crystal; space group; theory; remark; result
monoclinic RbSnTe2F; No. 11; DFT (PBEsol); -; "unit cell volume 301.3 Å³; number of atoms in the cell 10"
RhNiCuSn; F-43m; PET-OMat-S (machine-learned potential); -; "unit cell volume (16 atoms) 228.0 Å³; volume per atom 14.25 Å³"
rhombohedral AlNbC2; No. 166; PW91; -; "unit cell volume (hexagonal axes) 127.8 Å³; number of atoms in the cell 12"
4H-ZnS; -; r2SCAN meta-GGA; -; "unit cell volume (8 atoms) 156.6 Å³; volume per atom 19.57 Å³"
tetragonal MgZn4O5; No. 84; r2SCAN+rVV10; -; unit cell volume (40 atoms) 490.0 Å³
monoclinic AgIn2Ga3S4Se4; No. 3; DFT (PBEsol); -; "unit cell volume (14 atoms) 337.0 Å³; volume per atom 24.07 Å³"
hexagonal HfTiAsSb; No. 186; HSE06 hybrid DFT; -; "unit cell volume 168.0 Å³; number of atoms in the cell 8"
monoclinic NaO; No. 12; SevenNet-0+D3(BJ) (machine-learned potential); -; unit cell volume (8 atoms) 109.9 Å³
tetragonal CsAgF3; No. 140; PET-OMat-S (machine-learned potential); -; "unit cell volume 379.2 Å³; number of atoms in the cell 20"
Hg4MnSe2Te3; Imm2; r2SCAN meta-GGA; not the ground state; "unit cell volume 645.8 Å³; number of formula units Z 2"
TiSi2C3; I-4m2; r2SCAN meta-GGA; -; "unit cell volume 135.2 Å³; number of formula units Z 2"
hexagonal Nb2SiC; No. 194; r2SCAN-L; -; "unit cell volume 111.7 Å³; number of atoms in the cell 8"
rhombohedral Ta2NbB6; No. 166; DFT (PBEsol); -; "unit cell volume (hexagonal axes) 244.8 Å³; number of atoms in the cell 27"
monoclinic RbAgHfS3; No. 11; r2SCAN meta-GGA; -; "unit cell volume (Z = 2) 295.4 Å³; volume per atom 24.62 Å³"
cubic Cu3Ni; No. 221; AM05; -; unit cell volume (Z = 1) 43.70 Å³
orthorhombic BaCaTi2O6; No. 25; MACE-MPA-0+D3(BJ) (machine-learned potential); -; "unit cell volume 123.5 Å³; number of formula units Z 1; volume per atom 12.35 Å³"